Simulation summary

| Formula | Symmetry | Method | Result |
|---|---|---|---|
| ordered KBa₀.₅Ca₀.₅Cl₃ | P2₁/c | r2SCAN+rVV10 | mh* (⊥ ab plane) 2.5 m_0; hole effective mass along b 14 m_0; mh* along a 15 m_0 |
| RuBa₂K₃O₆ | C2/m | r²SCAN | mh* along a 2.6 m_0; hole effective mass along b 38 m_0 |